| compound | space group | functional | remark | total spin moment [μB/formula unit] |
|---|---|---|---|---|
| monoclinic Ag2ZnIn2S5 | Cm, no. 8 | r2SCAN+rVV10 | - | 0.00 |
| triclinic RbUH2Br8 | P-1, no. 2 | r2SCAN+rVV10 | - | 1.00 |
| tetragonal KGdCu2O4 | P4/mmm, no. 123 | r2SCAN+U+rVV10 | - | 0.00 |
| tetragonal Cu5Au4Al | P4/m, no. 83 | r2SCAN meta-GGA | - | 0.00 |
| monoclinic CsH4BO4 | C2, no. 5 | r2SCAN+rVV10 | - | 0.00 |
| ilmenite-type NiMnO3 | - | r2SCAN+U | - | 1.0 |
| tetragonal CeTaSbO | P4/nmm, no. 129 | r2SCAN meta-GGA | doubtful: the cell isn't fully relaxed; another spin order may be lower | 0.70 |
| NbBeSi | P63/mmc | r2SCAN meta-GGA | - | 0.00 |